{"compound": "Ni4Ga3Al", "space_group": "R3", "method": "r2SCAN", "interband ε2 (0.5 eV)": 38, "interband ε2 (0.75 eV)": 50, "interband ε2 (1 eV)": 36, "interband ε2 (1.25 eV)": 32, "interband ε2 (1.5 eV)": 27, "interband ε2 (2 eV)": 24}
{"compound": "tetragonal YbCoGa5", "space_group": "P4/mmm, tetragonal", "method": "r2SCAN", "percent change of axes for 1 percent of volume (a)": 0.34, "percent change of axes for 1 percent of volume (c)": 0.33}